DFT-r2SCAN predicts that HfPN3 (C2/c) has an E_coh (SOC) of 5.99 eV per atom. r2SCAN+rVV10 gives triclinic C8H26O4Pt2 (P-1) an E_coh (SOC) of 3.91 eV per atom. DFT-r2SCAN predicts that orthorhombic RbKPt2O4 (Amm2) has an E_coh (SOC) of 3.96 eV per atom. As measured, HfO2 (phase not stated) has a cohesive energy of 7.815 eV per atom (heats of formation). DFT-r2SCAN gives HfO2 (Pmn21) an E_coh (SOC) of 7.66 eV per atom. r2SCAN+rVV10 predicts that (NO2)TaF6 (Cmmm) has an E_coh (SOC) of 4.75 eV per atom. DFT-r2SCAN gives trigonal NaLiTa2S4 (P-3m1) an E_coh (SOC) of 5.08 eV per atom. DFT-r2SCAN predicts that monoclinic Li2CrHf2S6 (C2/m) has an E_coh (SOC) of 4.88 eV per atom. r2SCAN+rVV10 gives KHfS3 (C2/c) an E_coh (SOC) of 4.86 eV per atom.